* cubic perovskite CoCaO3: PET-OMat-S (machine-learned potential) volume of the conventional unit cell 53.91 Å³, number of formula units Z 1, volume per atom 10.78 Å³
* calcium sulfate in #31: PET-OMAD-S (machine-learned potential) volume of the conventional unit cell (12 atoms) 152.8 Å³, volume per atom 12.73 Å³
* zinc-blende gallium nitride: revTPSS volume of the conventional unit cell 92.80 Å³, number of atoms in the cell 8
* PdSrAs in #109: DFT-PBEsol volume of the conventional unit cell 272.7 Å³, number of atoms in the cell 12, volume per atom 22.72 Å³
* K2Nb3SbO11 in C2: DFT-r2SCAN volume of the conventional unit cell (Z = 2) 425.3 Å³, volume per atom 12.51 Å³
* Au2PdSr4 in #8: DFT-r2SCAN volume of the conventional unit cell 912.8 Å³, number of formula units Z 4
* SrFe2P4O14 in #2: DFT-HSE06 volume of the conventional unit cell (Z = 1) 260.8 Å³
* Al3PtCo2 in #123: MACE-MPA-0 (machine-learned potential) (remark: doubtful: it relaxed to a cell whose proportions differ from the given one's by over 8%) volume of the conventional unit cell 75.34 Å³, number of formula units Z 1, volume per atom 12.56 Å³
* Ga2Al2In3SbAs6 in #8: N12 volume of the conventional unit cell (Z = 2) 713.3 Å³
* Mo3WN4 in #12: DFT-r2SCAN volume of the conventional unit cell 161.0 Å³, number of formula units Z 2, volume per atom 10.06 Å³
* Zn2SiS2 in #156: DFT-r2SCAN volume of the conventional unit cell 395.0 Å³, number of atoms in the cell 20, volume per atom 19.75 Å³
* NiYLa2 in #99: DFT-r2SCAN volume of the conventional unit cell 115.0 Å³, number of formula units Z 1
* Ru3Ti in #194: vdW-DF3-opt1 volume of the conventional unit cell (Z = 2) 111.1 Å³
* InAsS3 in #71: SevenNet-l3i5 (machine-learned potential) volume of the conventional unit cell (Z = 4) 533.5 Å³
* NiFeHf6 in #139: DFT-PBEsol volume of the conventional unit cell 291.3 Å³, number of atoms in the cell 16
* GaPO4 in Cc: DFT-r2SCAN volume of the conventional unit cell (Z = 4) 321.1 Å³, volume per atom 13.38 Å³